| compound | symmetry | case | functional | energy gap from paramagnetic DMFT [eV] | maximum persistent local magnetic moment along one axis in the paramagnetic state (DMFT) [μ_B] | largest equal-time local moment ⟨m_z²⟩^(1/2) from dynamical mean-field theory (DMFT) [μ_B] |
|---|---|---|---|---|---|---|
| LaMn₃O₁₂V₄ | Im3̄, no. 204 | double counting: following, kelvin: 600 | PBEsol+DMFT at 600 K, paramagnetic | 0.3 | 4.0 | 4.02 |